Au1 P1 Sr2 (space group R3m)
functional: MS2
m_e*: 0.41 m_e

In1 S2 Sc1 (space group R3̄m)
functional: DFT-PBEsol
remark: doubtful: the gap is so narrow that the bands may be inverted
m_e*: 0.94 m_e

In2Ga5As7 (space group I-4m2)
functional: DFT-r2SCAN
m_e*: 0.04 m_e

As5 B6 Sb1 (space group Pm), under biaxial strain of -2% in the (100) plane
functional: DFT-PBEsol
m_e*: 0.30 m_e

Mg3ZnSe2Te2 (space group R3m)
functional: DFT-PBEsol
m_e*: 0.14 m_e

Nb1 O4 Sc1 (space group C2/m)
functional: SCAN+rVV10
m_e*: 1.04 m_e

F3 K2 Li1 (space group C2/c)
functional: DFT-HSE06
m_e*: 0.60 m_e

Cl6 Mg1 Sn2 (space group C2/m)
functional: rev-vdW-DF2
m_e*: 0.62 m_e

Mo2 O8 Pa1 Zn1 (space group I4̄)
functional: r²SCAN+U
m_e*: 5.20 m_e

FeVSe2 (space group P21/c)
functional: r²SCAN+rVV10
m_e*: 1.40 m_e

Al1 S3 Y1 (space group Pnma)
functional: DFT-r2SCAN
m_e*: 0.82 m_e

Hf1 O8 Sr1 V2 (space group C2/m)
functional: DFT-r2SCAN
m_e*: 1.30 m_e